CuY4Se3 in Cmmm by DFT-HSE06 → calculated band gap 0.0 eV
FeY2Si2 in C2/m by DFT-HSE06 → calculated band gap 0.0 eV
TlCsSeO3 in P-3m1 by DFT-HSE06 → calculated band gap 3.8 eV
MgGa3GeN5 in Cmc21 by DFT-HSE06 → calculated band gap 2.8 eV
PuTh2Na3N6 in C2/m by DFT-r2SCAN → calculated band gap 1.0 eV
Rb3SbO4 in I-42m by DFT-HSE06 → calculated band gap 4.1 eV
Ag2RhBa5O in Cmc21 by DFT-r2SCAN → calculated band gap 0.0 eV
BiInBa2O6 in P4/mmm, P4/mmm configuration, 67% heteroatomic pairs by MS0 → calculated band gap 0.0 eV
Hg3STe2 in C2 by r2SCAN0+SOC → calculated band gap 2.1 eV
SrC2 in Cmcm by DFT-r2SCAN → calculated band gap 1.8 eV
SnCaO2 in Pmmn by DD-r2SCANH → calculated band gap 1.4 eV
PbSrF6 in R-3, lattice fixed to that of SrSnF6 by DFT-HSE06 → calculated band gap 6.0 eV
NpSrLi2F8 in C2 by DFT-r2SCAN → calculated band gap 1.7 eV
Cu2SrO2 in I41/amd by DFT-r2SCAN → calculated band gap 2.1 eV; vs measured: band gap = 3.2 eV (p-type)
MgPb3Se2Te2 in R3m, lattice fixed to that of Pb3CdSe2Te2 by mBEEF → calculated band gap 0.9 eV
Bi3Mn4O15N in P312 by DFT-HSE06 → calculated band gap 2.4 eV